DFT results

When intermetallic Sr2PdAl in R3m, no. 160 is calculated with HSE06 hybrid DFT, the density of states within about 0.2 eV of the Fermi level is 0.686 states/eV per atom and the mean Fermi velocity is 4.924 10⁵ m/s. We ran r2SCAN meta-GGA on intermetallic Ti3Pd2Pt3 in Immm, no. 71 and found that its absorption of a small sphere in water (400 to 700 nm) is 9.1 μm²/μm³ and its absorption of a small sphere in water (700 to 1350 nm) is 4.2 μm²/μm³. We ran HSE06 hybrid DFT on NiAs-type MgPo in P63/mmc, no. 194 and found that its calculated least direct gap is 0.92 eV. We ran r2SCAN meta-GGA on orthorhombic LiGaS2 and found that its electron mass (along c) is 0.37 m_e, its electron mass (along b) is 0.44 m_e and its electron mass (along a) is 0.57 m_e. When the copper silver zinc oxide Cu2Ag4ZnO8 in I4/mmm, no. 139 is calculated with r2SCAN meta-GGA, the volume is 14.3 Å³ per atom. When PbSiCSn in P3m1, no. 156 is calculated with optB88-vdW (remark: doubtful: it includes the strain energy of another functional's geometry), the formation energy is 0.61 eV per atom. We ran r2SCAN meta-GGA on Zn5SeS4 in I-4m2 (at 600 K) and found that its frequency below which heat is carried (50%) is 44 cm-1 and its frequency below which heat is carried (90%) is 97 cm-1. When a statistically disordered mixed crystal of InGaP (In content 49.2%) in F-43m, no. 216 is calculated with HSE06 hybrid DFT, the gaps to the conduction edge at other points (L) is 2.29 eV, the gaps to the conduction edge at other points (near k = (0.85, 0, 0)) is 2.31 eV and the gaps to the conduction edge at other points (near k = (0.39, 0.39, 0.39)) is 2.36 eV. When AlPS4 in I-4, no. 82 is calculated with r2SCAN+D3(BJ), the electron effective mass is 0.78 electron masses. When La2Ir4CuAs3 in P-4m2 is calculated with r2SCAN meta-GGA, the resistivity times mean free path along worst axis is 59.4 ×10⁻¹⁶ Ω m². We ran r2SCAN+rVV10 on RbTiIBr4 in C2/m, no. 12 and found that its field gradient Vzz (Rb) is -1.06 ×10²¹ V/m², its field gradient's asymmetry (Rb) is 0.16, its quadrupole coupling size (Rb) is 3.42 MHz, its highest NQR line (Rb) is 1.72 MHz, its field gradient Vzz (Ti) is -2.15 ×10²¹ V/m² and its field gradient's asymmetry (Ti) is 0.88. When YGeSe in P4/nmm, no. 129 is calculated with r2SCAN meta-GGA, the field gradient Vzz (Y) is 2.96 ×10²¹ V/m², the field gradient's asymmetry (Y) is 0.00, the field gradient Vzz (Ge) is -15.1 ×10²¹ V/m², the field gradient's asymmetry (Ge) is 0.00, the quadrupole coupling size (Ge) is 71.3 MHz and the highest NQR line (Ge) is 11.9 MHz. We ran r2SCAN meta-GGA on the nickel molybdenum oxide NiMoO3 in R-3, no. 148 (+2% (0001) biaxial strain) and found that its lowest optical phonon at the zone centre (negative if imaginary) is -270.7 cm⁻¹. We ran r2SCAN meta-GGA on intermetallic Fe3Ni4Ga in I4/mmm, no. 139 and found that its log moment slope with log volume is 0.54 and its hydrostatic bulk modulus is 186 GPa. We ran r2SCAN meta-GGA on BaMo2TeO9 in P21, no. 4 and found that its nearest neighbours (Mo–O) is 1.72 Å, its nearest neighbours (Te–O) is 1.87 Å and its nearest neighbours (Ba–O) is 2.73 Å. When CsEuAsTe3 (100) in P21/c, no. 14 is calculated with r2SCAN+rVV10, the surface ionization energy is 2.53 eV. When intermetallic Ta20Ir3Ga7 in Pm, no. 6 is calculated with r2SCAN meta-GGA, the magnetic moment is 0.00 μB per atom. We ran derived from diffusion Monte Carlo on cohesion (with LDA's fixed nodes) and from the RPA on formation and cohesion (on r2SCAN's orbitals) on ordered Ba0.75Ca0.25O in Amm2, no. 38 and found that its shortfall of the RPA's cohesive energy is 0.16 eV per atom. We ran PET-OMAD-S (machine-learned potential) on Cu3In3SiSe8 in P-4, no. 81 and found that its lowest optical phonon at the zone centre (negative if imaginary) is 48.73 cm⁻¹. When AgAuF in P3m1 is calculated with r2SCAN meta-GGA, the mean interband ε2 from 800 to 2500 nm is 0.20. We ran r2SCAN+U on olivine MgFeSiO4 (calculated at 600 K) and found that its frequency below which heat is carried in 100 nm grains (50%) is 95 cm-1 and its frequency below which heat is carried in 100 nm grains (90%) is 318 cm-1. When La6Sb2Se3S in C2/m is calculated with r2SCAN+rVV10, the field gradient Vzz (Sb) is 0.83 ×10²¹ V/m², the field gradient's asymmetry (Sb) is 0.40, the quadrupole coupling size (Sb) is 10.9 MHz, the highest NQR line (Sb) is 3.19 MHz, the field gradient Vzz (S) is -1.32 ×10²¹ V/m² and the field gradient's asymmetry (S) is 0.11. When C9H8O4S in P-1, no. 2 is calculated with r2SCAN+rVV10, the formation energy is -0.40 eV per atom. When As_Se in Te2Se in P63mc, no. 186 is calculated with r2SCAN+rVV10 with HSE06 band edges, the transition level above valence band (+1/-1) is 0.14 eV and the transition level below conduction band (+1/-1) is 0.66 eV. When the cesium protactinium plutonium sulfide Cs3PaPu2S6 in C2/m, no. 12 is calculated with r2SCAN+rVV10, the calculated band gap with spin-orbit coupling is 0.00 eV. When Fr2CuAsBr6 in Fm-3m, no. 225 is calculated with r2SCAN+rVV10, the field gradient Vzz (Fr) is 0.00 ×10²¹ V/m², the field gradient Vzz (Cu) is 0.00 ×10²¹ V/m², the field gradient Vzz (As) is 0.00 ×10²¹ V/m², the field gradient Vzz (Br) is 39.6 ×10²¹ V/m², the field gradient's asymmetry (Br) is 0.00 and the quadrupole coupling size (Br) is 296 MHz. When C10H17N3O5 in P-1, no. 2 is calculated with r2SCAN+rVV10, the energy above hull is 125 meV/atom, the cohesive energy is 4.60 eV/atom and the density is 1.47 g/cm³. We ran HSE06+BSE on c-BN (under uniaxial strain of +3.6% in the [111] direction, other dimensions fixed) and found that its refractive index at 589 nm with excitons is 2.254. As measured, unstrained BN (cubic (zincblende), F-43m) has a refractive index of 2.117 (at 589 nm, 300 K). We ran r2SCAN meta-GGA on Rb2SiP4O13 in P-1, no. 2 and found that its bulk modulus is 36 GPa. When the calcium selenide CaSe2 in Pa-3, no. 205 is calculated with r2SCAN meta-GGA, the bulk modulus is 41 GPa. We ran MACE-MPA-0 (machine-learned potential) on Pb6CdSTe6 in R3m, no. 160 (+1.5% (0001) biaxial strain) (remark: without LO-TO splitting) and found that its highest zone-center phonon is 200 cm⁻¹. We ran r2SCAN meta-GGA on intermetallic CaYRhPt in F-43m, no. 216 and found that its permittivity at 633 nm (ε1) is -7.0 and its permittivity at 633 nm (ε2) is 8.9.